Ag2AuGa [Pnma, no. 62] by r²SCAN => EFG tensor eigenvalue V_zz for Ag -3.68 ×10²¹ V/m², (V_xx − V_yy)/V_zz at the Ag site 0.72, EFG tensor eigenvalue V_zz for Ga -8.34 ×10²¹ V/m², (V_xx − V_yy)/V_zz at the Ga site 0.78, modulus of the gallium nuclear quadrupole coupling e²Qq/h 34.5 MHz, highest NQR transition frequency for Ga 18.9 MHz
CaIrPtGe2 [P4/nmm, no. 129] by r²SCAN => EFG tensor eigenvalue V_zz for Ca 0.42 ×10²¹ V/m², (V_xx − V_yy)/V_zz at the Ca site 0.00, modulus of the calcium nuclear quadrupole coupling e²Qq/h 0.411 MHz, highest NQR transition frequency for Ca 0.088 MHz
Mn3Sn(PO4)6 [P1, no. 1] by r2SCAN+U => EFG tensor eigenvalue V_zz for Sn 1.35 ×10²¹ V/m², (V_xx − V_yy)/V_zz at the Sn site 0.97
LaIn2Al [P4/mmm, no. 123] by r²SCAN => EFG tensor eigenvalue V_zz for La 1.31 ×10²¹ V/m², (V_xx − V_yy)/V_zz at the La site 0.00, modulus of the lanthanum nuclear quadrupole coupling e²Qq/h 6.53 MHz, highest NQR transition frequency for La 1.40 MHz, EFG tensor eigenvalue V_zz for In 11.1 ×10²¹ V/m², (V_xx − V_yy)/V_zz at the In site 0.10
AlTc3O12 [R3c, no. 161] by r²SCAN => EFG tensor eigenvalue V_zz for Al -0.139 ×10²¹ V/m², (V_xx − V_yy)/V_zz at the Al site 0.00, modulus of the aluminum nuclear quadrupole coupling e²Qq/h 0.494 MHz, highest NQR transition frequency for Al 0.148 MHz, EFG tensor eigenvalue V_zz for Tc -4.85 ×10²¹ V/m², (V_xx − V_yy)/V_zz at the Tc site 0.23
Ag2PdAlF6 [P-1] by r²SCAN => EFG tensor eigenvalue V_zz for Ag -4.54 ×10²¹ V/m², (V_xx − V_yy)/V_zz at the Ag site 0.67, EFG tensor eigenvalue V_zz for Al -1.10 ×10²¹ V/m², (V_xx − V_yy)/V_zz at the Al site 0.74, modulus of the aluminum nuclear quadrupole coupling e²Qq/h 3.89 MHz, highest NQR transition frequency for Al 1.07 MHz
C8H20I4N2O2Pb [C2/c] by r2SCAN+rVV10 => EFG tensor eigenvalue V_zz for N -1.32 ×10²¹ V/m², (V_xx − V_yy)/V_zz at the N site 0.92, modulus of the nitrogen nuclear quadrupole coupling e²Qq/h 0.652 MHz, highest NQR transition frequency for N 0.638 MHz, EFG tensor eigenvalue V_zz for Pb -4.47 ×10²¹ V/m², (V_xx − V_yy)/V_zz at the Pb site 0.71
FrYbMnSe3 [Cmcm, no. 63] by r2SCAN+rVV10 => EFG tensor eigenvalue V_zz for Fr 16.2 ×10²¹ V/m², (V_xx − V_yy)/V_zz at the Fr site 0.27, EFG tensor eigenvalue V_zz for Mn -4.21 ×10²¹ V/m², (V_xx − V_yy)/V_zz at the Mn site 0.13, modulus of the manganese nuclear quadrupole coupling e²Qq/h 33.6 MHz, highest NQR transition frequency for Mn 10.0 MHz
BaScF5 [C2/c, no. 15] by r²SCAN => EFG tensor eigenvalue V_zz for Ba -4.05 ×10²¹ V/m², (V_xx − V_yy)/V_zz at the Ba site 0.03, modulus of the barium nuclear quadrupole coupling e²Qq/h 23.1 MHz, highest NQR transition frequency for Ba 11.6 MHz, EFG tensor eigenvalue V_zz for Sc 3.91 ×10²¹ V/m², (V_xx − V_yy)/V_zz at the Sc site 0.92
Fe4Ni2GeSi [P-4m2] by r²SCAN => EFG tensor eigenvalue V_zz for Ni -0.09 ×10²¹ V/m², (V_xx − V_yy)/V_zz at the Ni site 0.25, modulus of the nickel nuclear quadrupole coupling e²Qq/h 0.361 MHz, highest NQR transition frequency for Ni 0.182 MHz, EFG tensor eigenvalue V_zz for Ge 0.01 ×10²¹ V/m², EFG tensor eigenvalue V_zz for Si 0.05 ×10²¹ V/m²
YAu2GaAl [P4/nmm, no. 129] by r²SCAN => EFG tensor eigenvalue V_zz for Y 3.49 ×10²¹ V/m², (V_xx − V_yy)/V_zz at the Y site 0.00, EFG tensor eigenvalue V_zz for Ga -2.93 ×10²¹ V/m², (V_xx − V_yy)/V_zz at the Ga site 0.00, modulus of the gallium nuclear quadrupole coupling e²Qq/h 12.1 MHz, highest NQR transition frequency for Ga 6.07 MHz
Ca2RhPd [P4/mmm, no. 123] by r²SCAN => EFG tensor eigenvalue V_zz for Ca 0.79 ×10²¹ V/m², (V_xx − V_yy)/V_zz at the Ca site 0.00, modulus of the calcium nuclear quadrupole coupling e²Qq/h 0.778 MHz, highest NQR transition frequency for Ca 0.167 MHz, EFG tensor eigenvalue V_zz for Rh 1.09 ×10²¹ V/m², (V_xx − V_yy)/V_zz at the Rh site 0.00
MgTiPd2Sb2 [I-42d, no. 122] by r²SCAN => EFG tensor eigenvalue V_zz for Mg 0.081 ×10²¹ V/m², (V_xx − V_yy)/V_zz at the Mg site 0.00, modulus of the magnesium nuclear quadrupole coupling e²Qq/h 0.389 MHz, highest NQR transition frequency for Mg 0.117 MHz, EFG tensor eigenvalue V_zz for Ti -0.31 ×10²¹ V/m², (V_xx − V_yy)/V_zz at the Ti site 0.00
Cs2CdBr4 [P2_1/c, no. 14] by r2SCAN+rVV10 => EFG tensor eigenvalue V_zz for Cd -2.36 ×10²¹ V/m², (V_xx − V_yy)/V_zz at the Cd site 0.16
FeRhGa2 [P4/mmm, no. 123] by r²SCAN => EFG tensor eigenvalue V_zz for Fe -2.97 ×10²¹ V/m², (V_xx − V_yy)/V_zz at the Fe site 0.00, EFG tensor eigenvalue V_zz for Rh 5.56 ×10²¹ V/m², (V_xx − V_yy)/V_zz at the Rh site 0.00, EFG tensor eigenvalue V_zz for Ga -2.49 ×10²¹ V/m², (V_xx − V_yy)/V_zz at the Ga site 0.00
ordered Ba0.5Sr0.5RhGe [P4mm, no. 99] by r2SCAN+rVV10 => EFG tensor eigenvalue V_zz for Ba -10.1 ×10²¹ V/m², (V_xx − V_yy)/V_zz at the Ba site 0.00, modulus of the barium nuclear quadrupole coupling e²Qq/h 57.5 MHz, highest NQR transition frequency for Ba 28.7 MHz, EFG tensor eigenvalue V_zz for Sr -4.21 ×10²¹ V/m², (V_xx − V_yy)/V_zz at the Sr site 0.00
Ta3PdAg [I4mm, no. 107] by r²SCAN => EFG tensor eigenvalue V_zz for Pd -5.91 ×10²¹ V/m², (V_xx − V_yy)/V_zz at the Pd site 0.00, modulus of the palladium nuclear quadrupole coupling e²Qq/h 94.3 MHz, highest NQR transition frequency for Pd 28.3 MHz, EFG tensor eigenvalue V_zz for Ag -2.83 ×10²¹ V/m², (V_xx − V_yy)/V_zz at the Ag site 0.00
Rb2AuTaSe4 [Fddd, no. 70] by r2SCAN+rVV10 => EFG tensor eigenvalue V_zz for Rb 0.94 ×10²¹ V/m², (V_xx − V_yy)/V_zz at the Rb site 0.07, modulus of the rubidium nuclear quadrupole coupling e²Qq/h 3.04 MHz, highest NQR transition frequency for Rb 1.52 MHz, EFG tensor eigenvalue V_zz for Ta 3.41 ×10²¹ V/m²
NaGaNb(PO4)3 [R3c, no. 161] by r²SCAN => EFG tensor eigenvalue V_zz for P -3.46 ×10²¹ V/m², (V_xx − V_yy)/V_zz at the P site 0.55
Sr2ZnGe [P2_1/m, no. 11] by r²SCAN => EFG tensor eigenvalue V_zz for Zn 11.8 ×10²¹ V/m², (V_xx − V_yy)/V_zz at the Zn site 0.19, modulus of the zinc nuclear quadrupole coupling e²Qq/h 34.9 MHz, highest NQR transition frequency for Zn 10.4 MHz, EFG tensor eigenvalue V_zz for Ge -2.22 ×10²¹ V/m², (V_xx − V_yy)/V_zz at the Ge site 0.26
V2CoRh [P4/mmm] by r²SCAN => EFG tensor eigenvalue V_zz for V 1.16 ×10²¹ V/m², (V_xx − V_yy)/V_zz at the V site 0.04, modulus of the vanadium nuclear quadrupole coupling e²Qq/h 1.46 MHz, highest NQR transition frequency for V 0.312 MHz, EFG tensor eigenvalue V_zz for Co 2.14 ×10²¹ V/m², (V_xx − V_yy)/V_zz at the Co site 0.00
ordered W0.5Mo0.5O3 [P2_1/c, no. 14] by r²SCAN => EFG tensor eigenvalue V_zz for W -0.73 ×10²¹ V/m², (V_xx − V_yy)/V_zz at the W site 0.84, EFG tensor eigenvalue V_zz for Mo 0.37 ×10²¹ V/m², (V_xx − V_yy)/V_zz at the Mo site 0.90, modulus of the molybdenum nuclear quadrupole coupling e²Qq/h 0.195 MHz, highest NQR transition frequency for Mo 0.052 MHz
La2Ni3AgAs4 [P-4m2] by r²SCAN => EFG tensor eigenvalue V_zz for La -0.66 ×10²¹ V/m², (V_xx − V_yy)/V_zz at the La site 0.76, modulus of the lanthanum nuclear quadrupole coupling e²Qq/h 3.30 MHz, highest NQR transition frequency for La 0.663 MHz, EFG tensor eigenvalue V_zz for Ag 1.10 ×10²¹ V/m², (V_xx − V_yy)/V_zz at the Ag site 0.00
Tl2ScGaI6 [R3, no. 146] by r2SCAN+rVV10 => EFG tensor eigenvalue V_zz for Sc 0.159 ×10²¹ V/m², (V_xx − V_yy)/V_zz at the Sc site 0.00, modulus of the scandium nuclear quadrupole coupling e²Qq/h 0.844 MHz, highest NQR transition frequency for Sc 0.181 MHz, EFG tensor eigenvalue V_zz for Ga 0.60 ×10²¹ V/m², (V_xx − V_yy)/V_zz at the Ga site 0.00